Ca7Bi3N2 (space group I4/mmm) | r2SCAN+rVV10 | real part of the dielectric function at 633 nm: 6.7 | imaginary permittivity ε″ at 633 nm: 0.49
As8Se9 (space group R-3m) | r2SCAN+rVV10 | real part of the dielectric function at 633 nm: 25 | imaginary permittivity ε″ at 633 nm: 37